* ordered Ta$_{0.5}$Nb$_{0.5}$N in Pmma, #51, superlattice with a 1 + 1 repeat: RPA@r2SCAN formation energy from the elements -1.20 eV/atom
* FeIrAs$_4$ in P2/m, #10: DFT (r2SCAN) formation energy from the elements -0.30 eV/atom